PBE0 run on α-Al2O3 [R-3c], nearest-neighbor Ge_Al–Mg_Al pair (remark: some electrons of Ge_Al–Mg_Al(-3) may be the host's own; some electrons of Ge_Al–Mg_Al(-4) may be the host's own) finished: transition level above valence band (-3/-4) = 8.46 eV
HSE06 run on In4HgP4S [R3m], S_P, site 3a at 0 0 0.05 finished: transition level above valence band (+1/0) = 1.17 eV, transition level below conduction band (+1/0) = 0.00 eV
r2SCAN run on 4H-SiC [P6_3mc], nearest-neighbor B_C–V_C pair (remark: at or just beyond a band edge in HSE06) finished: transition level above valence band (-1/-2) = 2.68 eV
r2SCAN with HSE06 band edges run on YSi3N5 [P2_12_12_1], V_N, site 4a at 0.18 0.7 0.7 (remark: further charges may be stable) finished: transition level above valence band (-2/-3) = 4.90 eV, transition level below conduction band (-2/-3) = 0.24 eV
r2SCAN+rVV10 with HSE06 band edges run on MoW7Se16 [P-6m2], V_W, site 1a at 0 0 0 finished: transition level above valence band (0/-1) = 0.49 eV, transition level below conduction band (0/-1) = 0.99 eV, transition level above valence band (-1/-2) = 0.97 eV, transition level below conduction band (-1/-2) = 0.51 eV, transition level above valence band (-2/-3) = 1.47 eV, transition level below conduction band (-2/-3) = 0.01 eV
HSE06 run on Lu2BaO4 [Pnma], F_O, site 4c at 0.39 0.25 0.52 finished: transition level above valence band (+1/0) = 4.69 eV, transition level below conduction band (+1/0) = 0.03 eV
DD-RSH-CAM run on spinel Sn3N4 [Fd-3m], N vacancy finished: transition level above valence band (+3/+2) = 0.80 eV, transition level below conduction band (+3/+2) = 0.86 eV, transition level above valence band (+2/+1) = 0.86 eV, transition level below conduction band (+2/+1) = 0.80 eV, transition level above valence band (+1/0) = 1.66 eV, transition level below conduction band (+1/0) = 0.00 eV
r2SCAN+rVV10 with HSE06 band edges run on rhombohedral Sb2Te3, Ti_i (remark: further charges may be stable) finished: transition level above valence band (+3/+2) = 0.12 eV, transition level below conduction band (+3/+2) = 0.32 eV, transition level above valence band (+2/+1) = 0.41 eV, transition level below conduction band (+2/+1) = 0.03 eV
r2SCAN with HSE06 band edges run on Ca2Ge7O16 [P-4b2], La_Ca (remark: further charges may be stable) finished: transition level above valence band (+1/-1) = 5.00 eV, transition level below conduction band (+1/-1) = 0.06 eV
r2SCAN with HSE06 band edges run on diamond (C), Na_i (remark: further charges may be stable) finished: transition level above valence band (+1/0) = 3.81 eV, transition level below conduction band (+1/0) = 1.50 eV